First-principles data

* amorphous hafnium zirconium oxide (Zr/(Hf+Zr) = 0.15): r²SCAN+rVV10 (remark: a learned potential made the glass) S$_{vib}$ at T = 300 K 2.41 k_B per atom, zero point energy E$_{ZP}$ 67.7 meV/atom
* VTe$_{3}$ [#63], P = 1 GPa: PBEsol+DMFT electronic specific heat coefficient C$_{el}$/T 5.784 mJ/(mol K²)
* Al$_{6}$WTi [#123]: r2SCAN formation energy relative to the convex hull 5 meV/atom, energy of cohesion 4.59 eV per atom, Fermi-level density of states 0.25 per eV per atom, unrenormalised electronic heat capacity coefficient 4.80 mJ/(mol K²), volumetric mass density 5.40 g/cm3, formation energy per atom including spin-orbit coupling -0.306 eV per atom
* AgPt [#187]: PET-OMAD-S (machine-learned potential) minimum optical phonon frequency ω$_{min}$ at the Γ point (imaginary modes negative) 58.99 cm^-1, directionally averaged linear coefficient of thermal expansion (CTE) at 300 K 11.53 ×10⁻⁶ K⁻¹, in-plane (⊥ c) coefficient of linear thermal expansion at 300 K 9.669 ×10⁻⁶ K⁻¹, c-axis coefficient of thermal expansion (CTE) at 300 K 15.26 ×10⁻⁶ K⁻¹, Grüneisen γ(300 K) 2.400, molar heat capacity at constant pressure and 300 K 49.58 J/(mol K)